DFT results

We ran HSE06 on Rb₂PdH₂ [I4/mmm, No. 139] and found that its theoretical Eg is 1.72 eV.

When CaPuF₆ [Fm-3m, No. 225] is calculated with HSE06, the theoretical Eg is 4.07 eV.

We ran PBEsol on NiAg₂Sn₂ [P-6m2, No. 187] and found that its theoretical Eg is 0.00 eV.

We ran HSE06 on C₁₀H₁₀ClCrNO₃ [P-1, No. 2] and found that its theoretical Eg is 3.27 eV.

When SrLa₂Se₂S₂ [Pnma, No. 62] is calculated with HSE06, the theoretical Eg is 2.33 eV.

We ran HSE06 on ordered Hg₀.₅Cd₀.₅Se [Cm, No. 8] and found that its theoretical Eg is 0.61 eV.

Experimentally, BiO(IO3) (Pca21) has an optical gap of 3.27 eV (indirect, hydrothermal photocatalyst powder, UV-vis diffuse reflectance Tauc). We ran an optimally tuned hybrid with spin-orbit coupling on BiO(IO₃) (bismuthyl iodate) [Pca2₁, No. 29] (on the r2SCAN+rVV10 structure) and found that its theoretical Eg is 3.69 eV.

We ran HSE06 on MgLuNO [Pmma, No. 51] and found that its theoretical Eg is 2.48 eV.

When CeDy2TmN4 [P2/m] is calculated with HSE06 (remark: 4f levels left out), the theoretical Eg is 0.00 eV.

We ran r2SCAN on TaMo₅ [C2/m, No. 12] and found that its theoretical Eg is 0.00 eV.

We ran HSE06 on Hg₂TlF [Pmmn, No. 59] and found that its theoretical Eg is 0.21 eV.

When ZnNi2O4 [I41/a] is calculated with PBEsol, the theoretical Eg is 0.00 eV.

When ordered Cs₀.₅Rb₀.₂₅K₀.₂₅CdP [C2/m, No. 12] is calculated with HSE06, the theoretical Eg is 1.01 eV.

As measured, unstrained Ga0.25Al0.75As (alloy, F-43m) has a band gap of 2.0 eV (300 K, indirect, Schottky barrier photoresponse). We ran HSE06 on ordered Ga₀.₂₅Al₀.₇₅As [P-43m, No. 215] (+3% biaxial strain in the (001) plane, other dimensions held) and found that its theoretical Eg is 1.60 eV.

We ran HSE06 on ordered Mg₀.₅Hg₀.₅S₀.₂₅Se₀.₇₅ [R3m, No. 160] (+1.5% uniaxial strain along [1-100]) and found that its theoretical Eg is 0.89 eV.

When Al2Zr2GeO6(BO3)2 [C2] is calculated with HSE06, the theoretical Eg is 5.33 eV.